Calculated properties

Calculations on rhombohedral Ni₃Zr (space group R3̄m, No. 166) with DFT-r2SCAN yield a PDOS(EF) of zirconium 4d orbitals per eV per atom of Zr of 0.17 and a PDOS(EF) of nickel 3d orbitals per eV per atom of Ni of 0.24.
With Boltzmann equation in r2SCAN, we obtain for NaInS2 (space group R-3m) an off-diagonal share of the lattice thermal conductivity at 300 K from r2SCAN Boltzmann transport of 5.91 %, an anisotropy factor κ_lat(max)/κ_lat(min) at T = 300 K from the BTE with the r2SCAN meta-GGA of 1.78, a lowest principal lattice thermal conductivity at 300 K from the phonon Boltzmann equation with r2SCAN force constants of 1.89 W/m·K, a mean ratio of phonon line width to phonon frequency at 300 K (DFT-BTE, r2SCAN) of 3.71 % and a mean κ_lat at T = 300 K obtained by solving the phonon Boltzmann equation with r2SCAN force constants of 2.87 W/m·K.
Calculations on Ni3AgCu4 (space group Pmm2) with DFT-r2SCAN yield a net magnetization of 0.13 Bohr magnetons per atom.
With DFT-HSE06, we obtain for a ZnSnSb₂(110) (I4̄2d)/AgInTe₂(110) (I4̄2d) junction (remark: not checked against measurements) a valence-band edge of ZnSnSb₂ above that of AgInTe₂ of 0.54 eV and a conduction-band edge of ZnSnSb₂ above that of AgInTe₂ of 0.10 eV.
Calculations on rhombohedral GeP₃Sc₈Te₄ (space group R3̄m, No. 166) with DFT-r2SCAN yield a DOS at EF with SOC of 0.40 per eV per atom.
Calculations on trigonal AsGa₅InSb₅ (space group P3m1, No. 156) (+2.4% uniaxial strain along [0001], other dimensions held) with DFT-HSE06 yield a computed E_gap of 0.38 eV.
With DFT-PBEsol, we obtain for monoclinic Ni₆Pd₃Pt (space group Cm, No. 8) (Cm order with 41% unlike pairs) a net magnetization of 0.54 Bohr magnetons per atom.
Calculations on a neutral vacancy on the Bi sublattice (VBi) in alpha-bismuth orthoniobate (Bi-rich) with DFT-r2SCAN yield a ΔEf of 6.78 eV.
Calculations on tetragonal As₂BaPd₄Sb (space group P4/mmm, No. 123) with DFT-r2SCAN yield a mean Bader atomic volume of barium of 24.2 Å³, a mean Bader atomic volume of palladium of 19.6 Å³, a mean Bader atomic volume of antimony of 19.2 Å³ and a mean Bader atomic volume of arsenic of 21.3 Å³.
Calculations on Mg2NiIrO6 (space group P21/c) with r2SCAN+U yield a volume scaling exponent of the magnetic moment of 0.53 and a bulk modulus (K) of 160 GPa.
Calculations on Sr12Au5N2 (space group C2/m) with DFT-r2SCAN yield an E_form of -0.63 eV/atom.
Calculations on trigonal AsCl₆KPb (space group P312, No. 149) with r2SCAN+rVV10 yield an E_form of -1.32 eV/atom.
Calculations on Y4RhTe2Se (space group P2/m) with r2SCAN+rVV10 yield a bulk modulus of 68 GPa.
With DFT-r2SCAN, we obtain for orthorhombic Fe₆TaTi₅ (space group Cmmm, No. 65) a Drude plasma frequency of 3.92 eV, an RMS Fermi velocity of 3.85 ×10⁵ m/s, an interconnect figure of merit ρλ of 13.5 ×10⁻¹⁶ Ω m², a lowest plasma frequency ωp of 3.84 eV, a ħω_p (max) of 4.00 eV and a resistivity–mean free path product along the best axis of 13.1 ×10⁻¹⁶ Ω m².
With DFT-r2SCAN, we obtain for Lu3Si5 on Si(110), with segregated Al a specific interface energy γi of 0.84 J/m2.
With PBEsol+SOC, we obtain for C15 CaPt₂ a phonon energy at which the cumulative resistivity at 77 K reaches 50% of its total of 10 meV.